First-principles data

| formula | space group | method | VB1–VB2 splitting [eV] |
|---|---|---|---|
| CsLaGeI6 | P312 | r2SCAN+rVV10 | 0.45 |
| KLaS4 | No. 125 | r2SCAN+rVV10 | 0.37 |
| (H3O)ReO4 | No. 2 | r2SCAN+rVV10 | 0.00 |
| FrLi2I3 | No. 115 | r2SCAN+rVV10 | 0.00 |
| magnesium orthovanadate | No. 64 | r2SCAN | 0.08 |
| K2LiP | No. 63 | r2SCAN+rVV10 | 0.00 |
| ZnTiSiO5 | No. 9 | r2SCAN | 0.00 |
| C11H12NO5P | No. 4 | r2SCAN+rVV10 | 0.00 |
| HfAuIn | No. 216 | r2SCAN | 0.00 |
| dicesium oxide | No. 164 | r2SCAN+rVV10 | 0.12 |
| BiGaIr2S6 | P21/m | r2SCAN | 0.31 |
| K2Ca3Br8 | No. 12 | r2SCAN+rVV10 | 0.00 |